Simulation summary

Ti20Ba3O40 [C2/m] by r²SCAN+U => average Ba Bader charge 1.71 e, average Ti Bader charge 2.29 e, average O Bader charge -1.27 e